Simulation summary

With DFT-r2SCAN, we obtain for Hf2ZrNi2Pd2P4 [Pm] an electric field gradient V_zz at Zr of -2.59 ×10²¹ V/m², a zirconium electric field gradient (EFG) asymmetry parameter of 0.57, an absolute value of the nuclear quadrupole coupling constant of zirconium of 11.0 MHz and a Zr NQR frequency ν_NQR (highest line) of 3.13 MHz. With DFT-r2SCAN, we obtain for Sr3In2O6 [I4/mmm] an electric field gradient V_zz at In of 6.31 ×10²¹ V/m², an indium electric field gradient (EFG) asymmetry parameter of 0.00, an absolute value of the nuclear quadrupole coupling constant of indium of 118 MHz and an In NQR frequency ν_NQR (highest line) of 19.6 MHz. Calculations on RbTlGeI4 [I4mm] with r2SCAN+rVV10 yield an electric field gradient V_zz at Rb of -0.88 ×10²¹ V/m², a rubidium electric field gradient (EFG) asymmetry parameter of 0.00, an absolute value of the nuclear quadrupole coupling constant of rubidium of 2.83 MHz, a Rb NQR frequency ν_NQR (highest line) of 1.42 MHz, an electric field gradient V_zz at Tl of -14.5 ×10²¹ V/m² and a thallium electric field gradient (EFG) asymmetry parameter of 0.00. With r2SCAN+rVV10, we obtain for Tl9YSe6 [I4/m] an electric field gradient V_zz at Y of -3.53 ×10²¹ V/m² and an yttrium electric field gradient (EFG) asymmetry parameter of 0.00. With DFT-r2SCAN, we obtain for BaPtZn2 [R-3m] an electric field gradient V_zz at Ba of -12.6 ×10²¹ V/m², a barium electric field gradient (EFG) asymmetry parameter of 0.00, an absolute value of the nuclear quadrupole coupling constant of barium of 72.0 MHz, a Ba NQR frequency ν_NQR (highest line) of 36.0 MHz, an electric field gradient V_zz at Zn of 10.1 ×10²¹ V/m² and a zinc electric field gradient (EFG) asymmetry parameter of 0.00. Calculations on Y2MgAl3 [P63/mmc] with DFT-r2SCAN yield an electric field gradient V_zz at Al of 1.31 ×10²¹ V/m², an aluminum electric field gradient (EFG) asymmetry parameter of 0.56, an absolute value of the nuclear quadrupole coupling constant of aluminum of 4.66 MHz and an Al NQR frequency ν_NQR (highest line) of 1.33 MHz. Calculations on Sr2Zn3As2O2 [I4/mmm] with DFT-r2SCAN yield an electric field gradient V_zz at Sr of 1.58 ×10²¹ V/m², a strontium electric field gradient (EFG) asymmetry parameter of 0.00, an absolute value of the nuclear quadrupole coupling constant of strontium of 11.6 MHz, a Sr NQR frequency ν_NQR (highest line) of 1.94 MHz, an electric field gradient V_zz at As of 2.19 ×10²¹ V/m² and an arsenic electric field gradient (EFG) asymmetry parameter of 0.00. With DFT-r2SCAN, we obtain for UPH [P-6m2] an electric field gradient V_zz at P of 0.31 ×10²¹ V/m², a phosphorus electric field gradient (EFG) asymmetry parameter of 0.00, an electric field gradient V_zz at H of -0.58 ×10²¹ V/m², a hydrogen electric field gradient (EFG) asymmetry parameter of 0.00, an absolute value of the nuclear quadrupole coupling constant of hydrogen of 0.040 MHz and a H NQR frequency ν_NQR (highest line) of 0.030 MHz.